DFT results

We ran HSE06 on Ni₂RbF₆ (Fd-3m) and found that its computed bandgap E_g for a single spin orientation is 5.59 eV. We ran HSE06 on GdAl3C3 (P63/mmc) and found that its computed bandgap E_g for a single spin orientation is 0.83 eV. We ran HSE06 on W₂CsO₆ (I4₁/amd) and found that its computed bandgap E_g for a single spin orientation is 4.26 eV. When Eu₆SbO₁₂ (R-3) is calculated with HSE06, the computed bandgap E_g for a single spin orientation is 5.83 eV. We ran HSE06 on Ir₂NiSr₃O₉ (P-3m1) and found that its computed bandgap E_g for a single spin orientation is 2.84 eV. We ran HSE06 on VTh₃N₆ (Cmc2₁) and found that its computed bandgap E_g for a single spin orientation is 3.54 eV. When Rb(O2)4 (C2/m) is calculated with HSE06, the computed bandgap E_g for a single spin orientation is 3.34 eV. When AgRb₂Cl₂F₂ (I4/mmm) is calculated with HSE06, the computed bandgap E_g for a single spin orientation is 5.36 eV. We ran HSE06 on YSrLi₂F₈ (I-4) and found that its computed bandgap E_g for a single spin orientation is 10.38 eV. When Cu₈Ba₈O₁₉ (P1) is calculated with HSE06, the computed bandgap E_g for a single spin orientation is 1.71 eV. We ran HSE06 on Pu₂CuBaN₄ (Cmcm) and found that its computed bandgap E_g for a single spin orientation is 2.39 eV. We ran HSE06 on Ba2AlIrO6 (Fm-3m) and found that its computed bandgap E_g for a single spin orientation is 3.03 eV. We ran HSE06 on Sr3LaFe4O12 (Im-3m) and found that its computed bandgap E_g for a single spin orientation is 2.19 eV. When Mn₈Ca₆Sr₂O₂₃ (Pmm2) is calculated with HSE06, the computed bandgap E_g for a single spin orientation is 2.47 eV. When PtMnNi₂O₈ (P2/m) is calculated with HSE06, the computed bandgap E_g for a single spin orientation is 2.25 eV. When MnZn₂Ac₃O₉ (P-3m1) is calculated with HSE06, the computed bandgap E_g for a single spin orientation is 3.23 eV. When Cr₃Mn₃S₈ (R-3m) is calculated with HSE06, the computed bandgap E_g for a single spin orientation is 2.64 eV. We ran HSE06 on ReAg₆Cl₁₂ (R-3) and found that its computed bandgap E_g for a single spin orientation is 2.22 eV. We ran HSE06 on half-doped LSMO (SrLaMn₂O₆) (I-42m) and found that its computed bandgap E_g for a single spin orientation is 4.16 eV.